DFT results

Calculations on PdZn$_3$Au$_{10}$W$_2$ in No. 38 (-0.5% (001) biaxial strain) with PBEsol+DMFT yield a long-time d-shell moment in the paramagnet (maximum over sites) of 0.016 μB, a maximum instantaneous local moment of a d shell of 0.665 μB and a QP mass enhancement of 1.002.
With PBEsol+DMFT, we obtain for AgCo4 in I4/m (-3% biaxial strain in the (001) plane) a long-time d-shell moment in the paramagnet (maximum over sites) of 0.959 μB, a maximum instantaneous local moment of a d shell of 1.650 μB and a QP mass enhancement of 2.701.
Calculations on Al$_4$Co$_5$Ti$_3$ in No. 25 with PBEsol+DMFT yield a long-time d-shell moment in the paramagnet (maximum over sites) of 0.307 μB, a maximum instantaneous local moment of a d shell of 1.673 μB and a QP mass enhancement of 1.467.
With PBEsol+DMFT, we obtain for VBaAs$_2$O$_8$ in No. 12 (at p = 10 GPa) a long-time d-shell moment in the paramagnet (maximum over sites) of 0.982 μB and a maximum instantaneous local moment of a d shell of 1.526 μB.
Calculations on NiCo$_2$FeMn in No. 42 (+1.2% (001) biaxial strain) with PBEsol+DMFT yield a long-time d-shell moment in the paramagnet (maximum over sites) of 1.905 μB and a maximum instantaneous local moment of a d shell of 2.663 μB.
Calculations on Zn$_2$BeMnS$_4$ in No. 121 with PBEsol+DMFT yield a long-time d-shell moment in the paramagnet (maximum over sites) of 4.784 μB and a maximum instantaneous local moment of a d shell of 4.806 μB.
With PBEsol+DMFT, we obtain for C$_{14}$H$_{16}$Cu$_2$N$_8$S$_4$ in No. 2 (at p = 1.5 GPa) a long-time d-shell moment in the paramagnet (maximum over sites) of 0.100 μB and a maximum instantaneous local moment of a d shell of 0.429 μB.
Calculations on nisbite (nickel diantimonide) with PBEsol+DMFT yield a long-time d-shell moment in the paramagnet (maximum over sites) of 0.035 μB, a maximum instantaneous local moment of a d shell of 0.978 μB and a QP mass enhancement of 1.105.
With PBEsol+DMFT, we obtain for ScNb2Al4 in I4/mmm a long-time d-shell moment in the paramagnet (maximum over sites) of 0.041 μB, a maximum instantaneous local moment of a d shell of 1.753 μB and a QP mass enhancement of 1.063.
With PBEsol+DMFT, we obtain for Co$_3$Pt$_2$ in No. 166 (same cell size and shape as Pt$_2$Cu$_3$) a long-time d-shell moment in the paramagnet (maximum over sites) of 1.450 μB, a maximum instantaneous local moment of a d shell of 1.832 μB and a QP mass enhancement of 3.201.
Calculations on NiAs-type titanium(II) selenide in No. 194 with PBEsol+DMFT yield a long-time d-shell moment in the paramagnet (maximum over sites) of 0.265 μB, a maximum instantaneous local moment of a d shell of 1.667 μB and a QP mass enhancement of 1.356.
Calculations on Ga$_3$Co$_4$V in No. 63 (at p = 2.5 GPa) with PBEsol+DMFT yield a long-time d-shell moment in the paramagnet (maximum over sites) of 0.340 μB, a maximum instantaneous local moment of a d shell of 1.794 μB and a QP mass enhancement of 1.619.
Calculations on MgNi2Al in P4/mmm with PBEsol+DMFT yield a long-time d-shell moment in the paramagnet (maximum over sites) of 0.066 μB, a maximum instantaneous local moment of a d shell of 0.906 μB and a QP mass enhancement of 1.224.
Calculations on a Ti$_{Se}$ center (site 1 of 2) in gamma-indium(II) selenide (site fraction 1/14) with PBEsol+DMFT yield a long-time d-shell moment in the paramagnet (maximum over sites) of 0.296 μB and a maximum instantaneous local moment of a d shell of 1.459 μB.
Calculations on an As$_{S}$ center (next to 1 Cr, 2 Ga and 1 Mg) in GaCrMgS$_4$ in No. 74 (site fraction 1/16) with PBEsol+DMFT yield a long-time d-shell moment in the paramagnet (maximum over sites) of 3.205 μB and a maximum instantaneous local moment of a d shell of 3.418 μB.
With PBEsol+DMFT, we obtain for GaTi$_3$ in No. 139 a long-time d-shell moment in the paramagnet (maximum over sites) of 0.201 μB, a maximum instantaneous local moment of a d shell of 1.663 μB and a QP mass enhancement of 1.210.